Simulation summary

HSE06 predicts that Ta5Nb3N12 (Pm) (remark: doubtful: it includes the strain energy of another functional's geometry) has an E_form of -1.08 eV atom⁻¹.
r2SCAN predicts that HfRuRhAl (F-43m) has an E_form of -1.06 eV atom⁻¹.
vdW-DF3-opt2 gives HfZrSe2Te2 (P3m1) an E_form of -1.14 eV atom⁻¹.
PBEsol predicts that MgZnInSn (P3m1) has an E_form of 0.02 eV atom⁻¹.
PET-MAD-S 1.6 (machine-learned potential) predicts that GaBF4 (I-42m) has an E_form of -2.62 eV atom⁻¹.
SevenNet-0 (machine-learned potential) predicts that PtAgIr6 (P4/mmm) has an E_form of 0.22 eV atom⁻¹.
r2SCAN gives Co2ZnGe2 (Pmmn) an E_form of -0.02 eV atom⁻¹.
r2SCAN predicts that CaAuSi2 (P2_1/m) has an E_form of -0.50 eV atom⁻¹.
r2SCAN+U gives Fe3In2GaO9 (P6_3/mcm) an E_form of -1.82 eV atom⁻¹.
r2SCAN predicts that LaFe6Si6 (P6/mmm) has an E_form of -0.24 eV atom⁻¹.
r2SCAN gives SrAuZn2Sn (I4mm) an E_form of -0.49 eV atom⁻¹.
r2SCAN gives Gd3(BO3)S3 (P-1) an E_form of -2.83 eV atom⁻¹.
r2SCAN+rVV10 gives C15H16N2S (P-1) an E_form of -0.05 eV atom⁻¹.
r2SCAN gives Sr2Al3Ge (P-6m2) an E_form of -0.41 eV atom⁻¹.
HSE06 predicts that Sc4Os3Ru3Co2 (R-3m) (1 + 1 superlattice) has an E_form of -0.41 eV atom⁻¹.
r2SCAN gives Sc8Co2In (Imm2) an E_form of -0.19 eV atom⁻¹.